DFT results

When tetragonal sodium monouranate (Na₂UO₄) (P4/mmm) is calculated with r2SCAN+rVV10, the bulk modulus B_0 is 47 GPa.
We ran HSE06+D3 on monoclinic C₆H₄BrNO (P2₁/c) (pressurized to 2 GPa) and found that its average electron effective mass is 4.48 m_0.
We ran r2SCAN shifted to the HSE06 gap on monoclinic CaMg₃Si₄O₁₂ (C2) and found that its static refractive index n(0) is 1.64, its ε_∞ is 2.69, its refractive index at 589 nm is 1.65, its zero-frequency electronic birefringence Δn(0) is 0.022, its optical anisotropy Δn (589 nm) is 0.023 and its reciprocal dispersive power is 77.
When orthorhombic SrIn₄Se₇ (strontium indium selenide) (Pmn2₁) is calculated with r2SCAN+rVV10 shifted to the HSE06 gap, the static refractive index n(0) is 2.51, the ε_∞ is 6.31, the refractive index at 589 nm is 2.79, the zero-frequency electronic birefringence Δn(0) is 0.158, the optical anisotropy Δn (589 nm) is 0.196 and the direct absorption onset at α = 1 μm⁻¹ is 2.27 eV.
When MnPt5 (Cmmm) is calculated with r2SCAN, the logarithmic volume derivative of the magnetic moment is 0.55 and the B is 239 GPa.
When L12 MnPt3 (Pm-3m) is calculated with r2SCAN, the magnetization M is 1.14 μB per atom. When it is measured, the saturation moment per atom is 1.01 μB (Cu3Au type, 0 K, ordered state).
When orthorhombic bismuth trifluoride (BiF₃) (Imm2) is calculated with r2SCAN shifted to the HSE06 gap+SOC, the direct absorption onset at α = 1 μm⁻¹ is 5.80 eV, the theoretical onset energy in excess of the band gap E_g is 0.16 eV, the direct absorption onset at α = 10 μm⁻¹ is 5.91 eV, the α at 589 nm (direct transitions only) is 0.00 per μm and the η_max of an ideal 0.5 μm thick solar cell (direct transitions only) is 0.0 %.
When electron transport in monazite-type strontium selenate is calculated with HSE06+SOC, the Seebeck coefficient at 300 K and a carrier concentration of 1e+18 cm⁻³ is -407 uV/K, the Seebeck coefficient at 300 K and a carrier concentration of 1e+19 cm⁻³ is -216 uV/K and the Seebeck coefficient at 300 K and a carrier concentration of 1e+20 cm⁻³ is -70 uV/K.
When orthorhombic Rb₂SnAs₂ (rubidium tin arsenide) (Ibam) is calculated with r2SCAN+rVV10 shifted to the HSE06 gap, the refractive index along the a axis at 589 nm is 2.96, the refractive index along the b axis at 589 nm is 3.05 and the index of refraction along c at a wavelength of 589 nm is 3.28.
When trigonal BaMnWO₆ (barium manganese tungsten oxide) (P312) (+2% uniaxial strain parallel to [112̄0]) is calculated with HSE06, the theoretical VBM–CBM gap is 3.67 eV.
When NaCl-type gallium nitride (biaxially strained by -3% in the (111) plane, cell otherwise fixed) is calculated with PBEsol, the lowest Γ-point phonon frequency excluding acoustic modes (imaginary reported as negative) is 317.6 cm-1.
When a randomly mixed alloy of Ni₁.₅Mn₁.₅V₂O₈ (Cmce) is calculated with r2SCAN+U, the cell volume per atom is 11.3 Å^3/atom.
When MgAl2Si2 (P-3m1) is calculated with r2SCAN, the centroid of the Mg-projected phonon DOS is 158 cm-1, the centroid of the Al-projected phonon DOS is 260 cm-1 and the centroid of the Si-projected phonon DOS is 272 cm-1.
When monoclinic Na₂Cd(SeO₄)₂·2H₂O (P2₁/c) is calculated with r2SCAN, the energy separation ΔE to the next valence band is 0.00 eV.
When a film of trigonal SiO₂(101̄0) on SnO₂(100) is calculated with r2SCAN+rVV10, the closest atomic contact across the interface is 1.66 Å.
We ran r2SCAN on cubic Sc₆Ni₈Rh₈Si₇ (scandium nickel rhodium silicide) (Fm3̄m) and found that its cell volume per atom is 13.7 Å^3/atom.